r2SCAN predicts that Ti3CoBe8 (R3m) has a ΔE<sub>f</sub> of -0.27 eV/atom.
PBEsol+DMFT gives the (0001) surface of CrIr3 (P63/mmc) (6.4 Å film) a largest long-lived d-shell local moment in the paramagnetic state of 1.417 Bohr magnetons, a largest unscreened (instantaneous) d-shell local moment of 2.633 Bohr magnetons and a ratio of the quasiparticle effective mass to the band mass of 1.444.
r2SCAN+rVV10 predicts that an orthorhombic Nb<sub>2</sub>C(100)/trigonal MgAl<sub>2</sub>C<sub>2</sub>(10-11) stack (remark: this method failed a lab check: work of separation) has a work of separation per unit area of 2.95 J/m².
HSE06 predicts that AgCuLiTaTe<sub>4</sub> (P222) (remark: doubtful: it includes the strain energy of another functional's geometry) has a ΔE<sub>f</sub> of -0.51 eV/atom.
r2SCAN gives Fe<sub>6</sub>GaTi (P4/mmm) a saturation magnetization of 1.56 T and a spin polarization at the Fermi level of -43 %.
r2SCAN predicts that Cr<sub>2</sub>IrO<sub>6</sub> (P4<sub>2</sub>/mnm) has a rigidity modulus of 115 GPa and a Young's modulus of 301 GPa.
HSE06, corrected for spin-orbit coupling predicts that ZrSnS3 (Pnma) has a ΔE<sub>f</sub> of -1.24 eV/atom.
r2SCAN predicts that P<sub>5</sub>Y<sub>4</sub>Zr (I4/mmm) has a bulk elastic modulus of 99 GPa.
PBEsol predicts that As<sub>2</sub>MgO<sub>6</sub> (P-31m) has a cell volume per atom of 10.1 Å³/atom.
MACE-MPA-0 (machine-learned potential) gives the (110) AlFeMnMo surface (F-43m) (8.2 Å film) a surface energy per unit area of 2.18 J/m².
r2SCAN+rVV10 gives 21HfO2-79TeO2 glass (mol%) (remark: a learned potential made the glass) a mass density of 6.066 g/cm³, a Young's modulus of 52.848 GPa, an avg. CN of cations of 4.432, an average bond length of 1.995 Å and a ΔE<sub>form</sub> of -1.643 eV/atom.
r2SCAN gives VS (vanadium monosulfide) (Cmcm) a stiffness matrix element C<sub>11</sub> of 145 GPa, a stiffness matrix element C<sub>12</sub> of 53.3 GPa, a stiffness matrix element C<sub>13</sub> of 71.4 GPa, a stiffness matrix element C<sub>22</sub> of 155 GPa, a stiffness matrix element C<sub>23</sub> of 73.3 GPa and a stiffness matrix element C<sub>33</sub> of 190 GPa.
r2SCAN+rVV10 predicts that a scheelite CaWO<sub>4</sub>(101)/hexagonal ZnO(10-10) stack has a work of separation per unit area of 0.954 J/m², a minimum interfacial distance of 2.00 Å and an interfacial dipole shift of -1.18 eV.
r2SCAN+rVV10 gives Pr<sub>2</sub>Se<sub>5</sub>U (Pnma) (remark: 4f levels left out) an energy above hull (E<sub>hull</sub>) of 0.0 meV per atom, a ρ of 7.32 g/cm³, a total magnetic moment μ<sub>tot</sub> excluding 4f electrons of 0.00 μB per formula unit and a formation energy E<sub>f</sub> calculated with spin–orbit coupling (SOC) of -1.977 eV/atom.
HSE06 gives C<sub>12</sub>H<sub>20</sub>S<sub>6</sub> (I4<sub>1</sub>/a) a theoretical E<sub>g</sub> of 4.65 eV.
r2SCAN gives AlLa<sub>2</sub>Ni<sub>9</sub> (Cmmm) a magnon bandwidth of 219 meV.
r2SCAN+rVV10 with independent particles and HSE06's gap, where absorption reaches 1 per μm gives ordered In<sub>0.75</sub>Al<sub>0.25</sub>P (I-42m) an absorption onset (α = 1 μm⁻¹) of 2.10 eV.
r2SCAN+U gives MnO<sub>8</sub>RuSr<sub>4</sub> (Cmmm) a net magnetic moment μ of 0.00 Bohr magnetons per atom.
r2SCAN predicts that CaYb2O4 (Pnma) has a density-of-states mass of conduction electrons of 13 m_0, a conduction band effective density of states N<sub>c</sub> at 300 K of 1.2e+21 cm^-3, a CB1–CB2 separation within the CBM spin channel of 0.00 eV, an energy separation to the opposite-spin conduction band minimum of 3.05 eV, a hole mass of 3.9 m_0 and a hole DOS mass m<sub>dh</sub> of 2.6 m_0.
r2SCAN+rVV10 predicts that AuBr<sub>3</sub>Tl (Cmc2<sub>1</sub>) has a cell volume per atom of 31.5 Å³/atom.
r2SCAN gives Ag<sub>4</sub>Si<sub>2</sub>Sr (Cmmm) a shortest Si–Si bond length of 2.37 Å, a nearest-neighbour Ag–Si distance of 2.58 Å and a nearest-neighbour Sr–Si distance of 3.34 Å.
r2SCAN predicts that Pb<sub>2</sub>O<sub>3</sub> (lead sesquioxide) (R-3) has a density-of-states mass of conduction electrons of 1.4 m_0, a conduction band effective density of states N<sub>c</sub> at 300 K of 4.4e+19 cm^-3, a gap to the next-higher conduction band of 1.53 eV, a hole mass of 1.4 m_0, a hole DOS mass m<sub>dh</sub> of 5.5 m_0 and a N<sub>V</sub> (300 K) of 3.2e+20 cm^-3.
HSE06 gives Si<sub>2</sub>TaTi<sub>2</sub> (P4/mbm) (remark: without LO-TO splitting) a highest optical phonon frequency at Γ of 468 cm^-1.
r2SCAN predicts that Al<sub>3</sub>Hf<sub>2</sub>Si<sub>2</sub> (C2/m) (remark: metallic, and in good metals electrons carry most of the heat) has a bulk/shear modulus ratio of 1.99, a longitudinal wave velocity of 5.51 km s⁻¹, a transverse sound velocity of 3.02 km s⁻¹, an average speed of sound of 3.37 km s⁻¹, a Debye temperature of 395 K and a κ<sub>min</sub> of 1.0 W/m·K.
vdW-DF3-opt2 gives Nb<sub>2</sub>TaTi (F-43m) a theoretical E<sub>g</sub> of 0.00 eV.
r2SCAN+SOC predicts that electrons in the conduction band of BiInLa<sub>2</sub>O<sub>7</sub> (Imma) has a thermopower S with 1e+18 carriers/cm³ at 900 K of -539 uV/K, a thermopower S with 1e+19 carriers/cm³ at 900 K of -343 uV/K and a thermopower S with 1e+20 carriers/cm³ at 900 K of -162 uV/K.
PET-OMat-S (machine-learned potential) predicts that InPdSr (C2/m) has a cell volume per atom of 26.6 Å³/atom.
r2SCAN predicts that AlMg<sub>2</sub>Sc (P4/mmm) (remark: without LO-TO splitting) has a highest optical phonon frequency at Γ of 295 cm^-1.
r2SCAN gives Cr<sub>2</sub>K<sub>2</sub>S<sub>6</sub>U (C2/m) a N<sub>V</sub> (300 K) of 4.5e+20 cm^-3, a splitting between the top valence band and the next same-spin band of 0.00 eV and an E<sub>VBM</sub> − E<sub>VBM</sub>(opposite spin) of 1.34 eV.
PBEsol predicts that MgSc2Se2S2 (C2) has a total (electronic + ionic) dielectric constant of 8.4.
r2SCAN+SOC predicts that p-type carriers in As<sub>3</sub>Be<sub>2</sub>PSn<sub>2</sub> (C2) (remark: The undoped crystal's own electrons and holes change the coefficient by 10 μV/K or more up to 10¹⁸ per cm³ at 900 K, and the second set's often at heavier doping and lower temperature too. Those values hang on the gap, and on giving electrons and holes the same relaxation time. r2SCAN usually makes a gap too narrow. HSE06 gives these bands a gap of 1.26 eV) has a thermopower S with 1e+18 carriers/cm³ at 300 K of 374 uV/K, a thermopower S with 1e+19 carriers/cm³ at 300 K of 206 uV/K, a thermopower S with 1e+20 carriers/cm³ at 300 K of 99 uV/K and a thermopower S with 1e+21 carriers/cm³ at 300 K of 36 uV/K.
r2SCAN gives Bi<sub>4</sub>Mg<sub>2</sub>Ni<sub>4</sub>TiZr (I-4) a ΔE<sub>f</sub> of -0.37 eV/atom.